First-principles data

V3Sn(110) (Pm-3n) grown on BAs(110) (F-43m) by r2SCAN+rVV10 (remark: this method failed a lab check: work of separation) -> ideal work of separation (W_sep) 4.45 J m⁻²
BaO(100) (Fm-3m) grown on GeTe(100) (Fm-3m) by r2SCAN+rVV10 -> ideal work of separation (W_sep) 0.77 J m⁻², minimum atom–atom distance between film and substrate 1.79 angstrom, interfacial dipole shift -2.51 eV
Sb2Te(0001) (P-3m1) grown on Ca3SiO(110) (Pnma) by r2SCAN+rVV10 (remark: this method failed a lab check: work of separation) -> ideal work of separation (W_sep) 1.19 J m⁻²
DyNiSb(110) (F-43m) grown on Sr2PdO3(001) (Immm) by r2SCAN+rVV10 -> ideal work of separation (W_sep) 1.00 J m⁻², minimum atom–atom distance between film and substrate 2.01 angstrom, interfacial dipole shift 1.54 eV
GdScO3(001) (Pnma) grown on ZnSe(110) (F-43m) by r2SCAN+rVV10 -> ideal work of separation (W_sep) 1.31 J m⁻², minimum atom–atom distance between film and substrate 1.95 angstrom, interfacial dipole shift -0.778 eV
Fm-3m Fe3Si(100) on C2/m CuAl(001) by r2SCAN+rVV10 -> ideal work of separation (W_sep) 4.14 J m⁻², minimum atom–atom distance between film and substrate 2.43 angstrom, ΔΦ (Fe3Si relative to CuAl) 0.165 eV
Cu2HgSiTe4(001) (I-42m) grown on SrTiO3(100) (Pm-3m) by r2SCAN+rVV10 -> ideal work of separation (W_sep) 0.652 J m⁻², minimum atom–atom distance between film and substrate 1.92 angstrom, interfacial dipole shift 1.92 eV
WO3(001) (P4/nmm) grown on SrTiO3(100) (Pm-3m) by r2SCAN+rVV10 -> ideal work of separation (W_sep) 1.83 J m⁻², minimum atom–atom distance between film and substrate 1.88 angstrom, interfacial dipole shift 4.13 eV
Ti5Si3(10-10) (P63/mcm) grown on SrSn(010) (Cmcm) by r2SCAN+rVV10 -> ideal work of separation (W_sep) 1.53 J m⁻², minimum atom–atom distance between film and substrate 2.65 angstrom, ΔΦ (Ti5Si3 relative to SrSn) 1.53 eV
Fddd TiSi2(010) on P42/nmc ZrO2(001) by r2SCAN+rVV10 (remark: this method failed a lab check: work of separation) -> ideal work of separation (W_sep) 1.51 J m⁻²
NbN(10-11) (P-6m2) grown on Ti5Se4(110) (I4/m) by r2SCAN+rVV10 -> ideal work of separation (W_sep) 2.22 J m⁻², minimum atom–atom distance between film and substrate 2.18 angstrom, ΔΦ (NbN relative to Ti5Se4) -0.115 eV
CaAl4O7(100) (C2/c) grown on NiF2(101) (P42/mnm) by r2SCAN+rVV10 -> ideal work of separation (W_sep) 1.18 J m⁻², minimum atom–atom distance between film and substrate 1.86 angstrom, interfacial dipole shift -0.99 eV